Simulation summary

rhombohedral Ca2Ni9Sr (R-3m); DFT-r2SCAN; mean Bader charge (Sr) 1.27 e; mean Bader charge (Ca) 1.27 e; mean Bader charge (Ni) -0.42 e
orthorhombic Ba7Na3Pd2 (Cmmm); DFT-r2SCAN; mean Bader charge (Na) -0.39 e; mean Bader charge (Ba) 0.71 e; mean Bader charge (Pd) -1.90 e
monoclinic Ca2Pt2Sn (C2/c); DFT-r2SCAN; mean Bader charge (Ca) 1.40 e; mean Bader charge (Pt) -1.37 e; mean Bader charge (Sn) -0.06 e
rhombohedral Al3MgZr2 (R-3m); DFT-r2SCAN; mean Bader charge (Mg) 1.50 e; mean Bader charge (Zr) 0.82 e; mean Bader charge (Al) -1.04 e
HfCoRhPt (Pmmm); DFT-r2SCAN; mean Bader charge (Hf) 1.80 e; mean Bader charge (Co) 0.10 e; mean Bader charge (Rh) -0.71 e; mean Bader charge (Pt) -1.19 e
tetragonal AgBaRhSb2 (P4/nmm); r2SCAN+rVV10; mean Bader charge (Ba) 1.27 e; mean Bader charge (Rh) -0.76 e; mean Bader charge (Ag) -0.18 e; mean Bader charge (Sb) -0.17 e
orthorhombic BaNiO5Sm2 (Immm); r2SCAN+U; mean Bader charge (Ba) 1.56 e; mean Bader charge (Sm) 2.12 e; mean Bader charge (Ni) 1.25 e; mean Bader charge (O) -1.41 e
monoclinic At3Cd (C2); r2SCAN+rVV10; mean Bader charge (Cd) 0.69 e; mean Bader charge (At) -0.23 e
tetragonal Al3ZnZr12 (P4/mmm); DFT-r2SCAN; mean Bader charge (Zr) 0.43 e; mean Bader charge (Zn) -1.37 e; mean Bader charge (Al) -1.27 e
monoclinic AlCu2Se3 (Cc); DFT-r2SCAN; mean Bader charge (Cu) 0.48 e; mean Bader charge (Al) 2.20 e; mean Bader charge (Se) -1.05 e
tetragonal SnTe4Tl2Zn (I-42m); r2SCAN+rVV10; mean Bader charge (Tl) 0.49 e; mean Bader charge (Zn) 0.59 e; mean Bader charge (Sn) 0.80 e; mean Bader charge (Te) -0.59 e
InRhO3 (Pnma); DFT-r2SCAN; mean Bader charge (In) 1.97 e; mean Bader charge (Rh) 1.36 e; mean Bader charge (O) -1.11 e